First-principles data

Calculations on rhombohedral LuUO4 (R-3m) with HSE06 yield a max abs(m) in U atomic spheres of 0.85 μ_B.